Fe5Co(0001) slab (P-3m1), terminated by Fe over Fe and Fe by r2SCAN → workfunction 3.7 eV
Cu3AsSe3S(001) slab (Cm), terminated by half a layer of Cu over 2 Se by r2SCAN → workfunction 4.8 eV
NiPtPb2(20-21) slab (P-3m1), without spin polarization by r2SCAN → workfunction 4.2 eV
LaAu2GaSn(100) slab (P4/nmm), 9.1 Å thick by HSE06 → workfunction 4.1 eV
MgSnP, thin film exposing the (100) face, approximately 9 Å thick, indexed in the ordered unit cell, with Ca on the outermost Mg sites by mTASK → workfunction 1.9 eV
Cr2GaN MAX phase(10-11) slab, terminated by Cr over N by r2SCAN → workfunction 4.0 eV
Ba5Ca (Amm2), (010) surface, 6.4 Å film by HSE06 → workfunction 2.4 eV
G-phase Ta6Co16Si7(110) slab, terminated by 2 Co over 2 Ta by r2SCAN → workfunction 4.5 eV
Ta2ReAu2 (I4/mmm), (110) surface by r2SCAN+rVV10 → workfunction 4.8 eV
MgYPt2(110) slab (Fm-3m), 9.4 Å thick by mBEEF → workfunction 3.5 eV
RuSb(100) slab (Pnma), terminated by half a layer of Sb over 2 Ru by r2SCAN → workfunction 4.6 eV
ScZrIn(0001) slab (P63/mmc), terminated by ScIn over Zr by r2SCAN → workfunction 3.8 eV
NbNiSi (Pnma), (112) surface, no spin by r2SCAN+rVV10 → workfunction 4.7 eV
Ta4FePt(101) slab (P4/mcc), 7.9 Å thick by HSE06 → workfunction 4.3 eV
Heusler Ni2ZrIn (Fm-3m), (111) surface, ending in half a plane of In over Ni by r2SCAN → workfunction 4.6 eV
RuFeP4(110) slab (P2/m), 4.9 Å thick by PBEsol (remark: doubtful) → workfunction 4.6 eV
Fe7Si(201) slab (Pm-3) by r2SCAN → workfunction 4.2 eV
YZnSn(10-10) slab (P63/mmc), terminated by 0.5 Y (out of 2 Y) over Zn (out of ZnSn), Sn (out of ZnSn), 1.5 Y (out of 2 Y) and ZnSn by r2SCAN → workfunction 3.2 eV
dyscrasite (Ag3Sb) (Pmm2), (001) face, terminated by Ag over Ag and Ag by r2SCAN → workfunction 4.5 eV
PdNb2Te6, Ir on the Nb site in a sheet, 1 of 6 replaced by BEEF-vdW (remark: doubtful) → workfunction 4.8 eV
EuGe2-type calcium disilicide(01-11) slab by r2SCAN → workfunction 4.0 eV
CsCl-type zirconium cobalt(110) slab, 6.7 Å thick by PBEsol+SOC (remark: not the ground state) → workfunction 3.9 eV
Mo2SiAs (P-6m2), (0001) surface by PBEsol → workfunction 5.2 eV
LiNbRu2(211) slab (Fm-3m) by r2SCAN → workfunction 3.9 eV